Simulation summary

Compound, Symmetry, System, Theory, Remark, Theoretical EP at the smallest direct gap [eV]
tetradymite-type Sb2Te2Se, R-3m, -, r²SCAN+rVV10, -, 0.93
orthorhombic Ba2SiO4, Pnma, "gap: HSE06, wavelength: 589, thickness: 500", DFT-r2SCAN, -, 0.33
monoclinic NdCuTe2 (neodymium copper telluride), P21/c, -, DFT-r2SCAN, 4f levels left out, 0.90
rhombohedral Sn12PoS23, R3, "gap: HSE06, wavelength: 589, thickness: 500", DFT-r2SCAN, -, 0.04
triclinic Au2SiS3, P-1, "gap: HSE06, wavelength: 589, thickness: 500", r²SCAN+rVV10, -, 0.69